[r2SCAN] K2BiPaO6 [F-43m] (remark: the crystal is unstable): O2 release energy = 1.07 eV per molecule